NaIn intermetallic (C2/m) by MACE-MPA-0 (machine-learned potential) → unit cell volume 442.3 Å³, number of atoms in the cell 16
downeyite (selenium dioxide) by PET-OMATPES (a learned potential that was trained on r2SCAN), at its own relaxed structure and not DFT's → unit cell volume (Z = 8) 358.8 Å³